DFT results

compound; space group; case; functional; remark; workfunction [eV]
rocksalt holmium monotelluride (100) surface; Fm-3m, cubic; -; r2SCAN; -; 3.23
CaPtAs (101) surface; I4_1md, tetragonal; outermost layer a half layer of Ca, subsurface Ca and As; r2SCAN; -; 3.54
Ti2AlSb3 (111) surface; P-4m2, tetragonal; -; r2SCAN; -; 4.37
TiCu2 (10-10) surface; P6/mmm, hexagonal; 7.3 Å film; r2SCAN; -; 4.83
MoRe4N3 (0001) surface; P6_3/mmc, hexagonal; -; r2SCAN; -; 5.76
HfTiSi; -; (101) film, about 10 Å thick (on the ordered crystal's own axes), with V for the outermost Ti; PBEsol; -; 3.29
CaIrZn3; P4/nmm; (100) surface, ending in CaIrZn over 2 Zn; r2SCAN; -; 3.69
HfTi4Mn2 (20-25) surface; R-3m, rhombohedral; -; r2SCAN; -; 3.40
MnNi6Ge; P4/mmm; (100) surface, ending in half a plane of NiGe over 2 Ni; r2SCAN; -; 4.60
Ca5Au2; C2/c; (110) surface, ending in Ca over Au; r2SCAN; -; 2.81
U4Tc7Ge6 (100) surface; Im-3m, cubic; outermost layer a half layer of U4Tc2, subsurface Ge; r2SCAN; -; 3.11
Mg2Pd3Sn (10-10) surface; P-3m1, trigonal; outermost layer a half layer of PdSn, subsurface MgPd; r2SCAN; -; 4.50
Sr4Ca3Sn3N2 (021) surface; Cmmm, orthorhombic; outermost layer a half layer of Sn, subsurface Sr; r2SCAN; -; 2.66
LaPtAuAl5; Imm2; (010) surface, 10.9 Å film; PBEsol; -; 4.08
Sc3FeSi3 (001) surface; C2/m, monoclinic; outermost layer ScSi, subsurface Sc; r2SCAN; -; 3.65
SmGdCrNiSi4; Pmmn; (103) surface; r2SCAN; -; 3.53
YbNi2Ge2 (101) surface; I4/mmm, tetragonal; outermost layer Yb, subsurface Ni; r2SCAN; -; 2.58
ErCo2B2; I4/mmm; (103) surface, ending in Co over B; r2SCAN; -; 3.97
HfTiInN (10-11) surface; P-3m1, trigonal; -; r2SCAN+rVV10; -; 4.00
Sc4ZrRu5 (101) surface; P4/mmm, tetragonal; 12.5 Å film; r2SCAN; -; 3.49
Mg3RhPd2 (001) surface; P4/mmm, tetragonal; outermost layer Pd, subsurface Mg; r2SCAN; -; 4.34
Co8Al (001) surface; I4/mmm, tetragonal; 7.0 Å film; HSE06; doubtful: the cells may be in different spin or electronic states, so their differences needn't come from the stated change; 4.15
ScAg3Zn2 (10-10) surface; P6_3/mmc, hexagonal; 3.9 Å film; HSE06; -; 3.87
Pt5AgP; P4/mmm; (112) surface; r2SCAN+rVV10; -; 5.43